| Formula | Symmetry | Theory | Result |
|---|---|---|---|
| Sc8Te5S3Se2 | #1 | PBEsol | unit-cell volume 412.7 Å³; number of atoms in the cell 18 |
| BiSbSeTe2 | #160 | PBE+D3(BJ) | unit cell volume (hexagonal axes, 15 atoms) 460.5 Å³ |
| alpha-PbF2 | #62 | r2SCAN | cell volume (Z = 4) 190.5 Å³ |
| RhPt4 | I4/m | PET-OMat-S (machine-learned potential) | conventional cell volume (Z = 2) 153.0 Å³ |
| LaY2MgN | P4/mmm | r2SCAN | volume of the unit cell (5 atoms) 123.9 Å³; volume per atom 24.78 Å³ |
| ScAgPtZn | F-43m | MS1 | cell volume V (Z = 4) 263.2 Å³ |
| Nb5Fe | #65 | MEAM (force field) | cell volume V (Z = 2) 201.7 Å³ |
| Sr2Mg2SiGe | Pmc21 | HSE06 | unit-cell volume (12 atoms) 306.8 Å³ |